[DFT-r2SCAN] Ti₃Al₂ (#166): CIE 1976 lightness = 78, color coordinate a* = 1, color parameter b* = 0.00, C* = 1
[DFT-r2SCAN] LaPtGeO (#129): CIE 1976 lightness = 66, color coordinate a* = -8, color parameter b* = -3, C* = 8
[DFT-r2SCAN] ZrAuB (Cmcm): CIE 1976 lightness = 74, color coordinate a* = 4, color parameter b* = 1, C* = 5
[DFT-r2SCAN] Ta₄Ga₂CN (#164): CIE 1976 lightness = 77, color coordinate a* = 0.00, color parameter b* = 2, C* = 2
[DFT-r2SCAN] CoPdSb4 (P2/m): CIE 1976 lightness = 81, color coordinate a* = 3, color parameter b* = 0.00, C* = 3
[DFT-r2SCAN] Pd₃Se₂ (#15): CIE 1976 lightness = 79, color coordinate a* = 3, color parameter b* = 2, C* = 4
[r2SCAN+rVV10] CaY₅As₆ (#12): CIE 1976 lightness = 62, color coordinate a* = 1, color parameter b* = 3, C* = 3
[DFT-r2SCAN] Fe3GaAs (P-6m2): CIE 1976 lightness = 78, color coordinate a* = -1, color parameter b* = 4, C* = 4
[DFT-r2SCAN] BaRhGa3 (Imma): CIE 1976 lightness = 79, color coordinate a* = -1, color parameter b* = 1, C* = 1
[DFT-r2SCAN] SrAu₄ (#139): CIE 1976 lightness = 82, color coordinate a* = -7, color parameter b* = 6, C* = 10
[r2SCAN+rVV10] KHg₂F₆ (#12): CIE 1976 lightness = 44, color coordinate a* = 12, color parameter b* = 21, C* = 24
[DFT-r2SCAN] CrFe₂Ir (#139): CIE 1976 lightness = 80, color coordinate a* = 2, color parameter b* = -4, C* = 5